Simulation summary

| Formula | Symmetry | Theory | Result | experiment |
|---|---|---|---|---|
| rock-salt cadmium selenide | - | r2SCAN+rVV10 | calculated density 7.03 g/cm3; energy above the convex hull of competing phases 59 meV/atom; cohesive energy 2.68 eV per atom | CdSe (P63mc): cohesive energy 484 kJ/mol, or 2.51 eV per atom (heats of formation); CdSe (wurtzite, P63mc): density 5.63 g/cm³ |
| Cs2PtF6 | P-3m1 | r2SCAN+rVV10 | calculated density 5.92 g/cm3; energy above the convex hull of competing phases -74 meV/atom; cohesive energy 3.89 eV per atom | - |
| tetragonal sodium indium telluride NaInTe₂ | I4̄2d, #122 | DFT-r2SCAN | calculated density 4.25 g/cm3; energy above the convex hull of competing phases -15 meV/atom; cohesive energy 2.76 eV per atom | - |
| monoclinic intermetallic K₂PtBi₂ | P2₁/c, #14 | r2SCAN+rVV10 | calculated density 7.65 g/cm3; energy above the convex hull of competing phases -2 meV/atom; cohesive energy 3.04 eV per atom | - |
| tetragonal lead gold oxide PbAu₂O₄ | I4₁/a, #88 | r2SCAN+rVV10 | calculated density 11.20 g/cm3; energy above the convex hull of competing phases -103 meV/atom; cohesive energy 3.79 eV per atom | - |
| triclinic AlB₂BiS₆ | P1, #1 | r2SCAN+rVV10 | calculated density 3.13 g/cm3; energy above the convex hull of competing phases 82 meV/atom; cohesive energy 4.32 eV per atom | - |
| cubic Be₄SeTe₃ | P4̄3m, #215 | DFT-PBEsol | calculated density 4.980 g/cm3; avg. NN distance r_NN 2.330 Å; lattice constant a 5.496 Å; mean bond length at the Te site for 4-fold coordination 2.415 Å; mean bond length at the Se site for 4-fold coordination 2.278 Å | - |
| rhombohedral potassium azide | R3̄m, #166 | DFT-r2SCAN | calculated density 2.02 g/cm3; energy above the convex hull of competing phases 59 meV/atom; cohesive energy 3.94 eV per atom | KN3 (body-centred tetragonal, I4/mcm): density 2.04 g/cm³ |
| orthorhombic sodium trichloride | Pnma, #62 | r2SCAN+rVV10 | calculated density 2.07 g/cm3; cohesive energy 2.40 eV per atom | - |
| CsInBr4 | I-4 | r2SCAN+rVV10 | calculated density 4.35 g/cm3; energy above the convex hull of competing phases 26 meV/atom; cohesive energy 2.95 eV per atom | - |
| rhombohedral sodium tantalum niobium oxide Na₂TaNbO₆ | R3, #146 | DFT-r2SCAN | calculated density 5.39 g/cm3; energy above the convex hull of competing phases 16 meV/atom; cohesive energy 6.16 eV per atom | - |
| tetragonal copper cadmium indium sulfide CuCd₂InS₄ | I4̄2m, #121 | r2SCAN+rVV10 | calculated density 4.81 g/cm3; energy above the convex hull of competing phases 10 meV/atom; cohesive energy 3.42 eV per atom | - |
| orthorhombic F₂LiLuO | Cmcm, #63 | DFT-r2SCAN | calculated density 6.97 g/cm3; energy above the convex hull of competing phases 69 meV/atom; cohesive energy 5.79 eV per atom | - |
| monoclinic LiS₂Sb | C2/c, #15 | DFT-r2SCAN | calculated density 3.71 g/cm3; cohesive energy 3.28 eV per atom | - |
| rhombohedral nickel iron titanium oxide NiFe₂TiO₆ | R3, #146 | DFT-r2SCAN | calculated density 5.21 g/cm3; cohesive energy 5.62 eV per atom | - |
| hexagonal scandium osmium boride ScOs₃B₄ | P6₃/m, #176 | DFT-r2SCAN | calculated density 12.90 g/cm3; cohesive energy 7.01 eV per atom; density of states at the Fermi level 0.22 per eV per atom | - |